1. Au6Ba2CuSi (R-3m): r²SCAN states at the Fermi level 0.44 per eV per atom
2. Ba3O9Sn2Ti (P-3m1), T = 600 K: r²SCAN frequency below which heat is carried (50%) 64 cm-1, frequency below which heat is carried (90%) 235 cm-1
3. tetragonal bismuth chloride oxide (P4/nmm): r²SCAN+rVV10 and r²SCAN strongest infrared line 291 cm-1, strongest infrared line's intensity 1102 km/mol, total infrared intensity 2249 km/mol, highest polar longitudinal frequency 542 cm-1
4. amorphous 69.1HfO2-27.8SiO2-3.1Al2O3 (mol%): r²SCAN with HSE06's shift (remark: a learned potential made the glass) computed Tauc gap 5.684 eV, refractive index at 633 nm 1.929
5. BaSrMn2O6 (P63/mmc): r²SCAN+U shear modulus 86.7 GPa, Young's modulus 215 GPa, Poisson ratio 0.24, density 5.86 g/cm³, hydrostatic bulk modulus 137 GPa, universal anisotropy index 0.13
6. ClH2Pu (R-3m): r²SCAN+rVV10 field gradient Vzz (Cl) 0.82 ×10²¹ V/m², field gradient's asymmetry (Cl) 0.00, quadrupole coupling size (Cl) 1.61 MHz, highest NQR line (Cl) 0.806 MHz
7. PPbRbSe4 (P21/m): r²SCAN+rVV10 field gradient Vzz (Rb) 2.63 ×10²¹ V/m², field gradient's asymmetry (Rb) 0.95, quadrupole coupling size (Rb) 8.49 MHz, highest NQR line (Rb) 4.85 MHz, field gradient Vzz (Pb) 15.7 ×10²¹ V/m², field gradient's asymmetry (Pb) 0.36
8. amorphous 59Al2O3-22Y2O3-19Ta2O5 (mol%): r²SCAN (remark: a learned potential made the glass) static dielectric constant 13.138
9. MgZrCu (I4mm): r²SCAN states at the Fermi level 0.71 per eV per atom
10. MgS2 (Pa-3), +2% biaxial strain in the (001) plane: GGA-PBEsol lowest optical phonon at the zone centre (negative if imaginary) 111.9 cm⁻¹, mean lattice thermal conductivity at 300 K 8.438 W/(m K), mean lattice thermal conductivity at 300 K with a single isotope of each element 8.595 W/(m K)
11. Co2NP2Sr (I4/mmm): r²SCAN unscreened plasma energy of free electrons 3.30 eV, least unscreened plasma energy over polarisations 2.98 eV, lowest plasmon 17.64 eV, sunlight absorbed by an opaque piece 58 %, daylight through a 10 nm film 52 %, width of hyperbolic range 0.00 eV
12. CaCu3O12Rh4 (Im-3): r²SCAN (remark: has imaginary modes) most imaginary phonon frequency -87 cm-1